First-principles data

DFT-r2SCAN gives the (001) facet of SiO2 in P-1, #2 (O termination above Si, from the bulk band edges) a surface electron affinity of 4.1 eV. In experiments on SiO2 (amorphous), the surface electron affinity is 0.9 eV (300 K, approximate).
DFT-r2SCAN gives La2Pt4SnGe3 in P-4m2, #115 a colour CIELAB (L*) of 74, a colour CIELAB (a*) of -1, a colour CIELAB (b*) of 7 and a colour CIELAB (C*) of 7.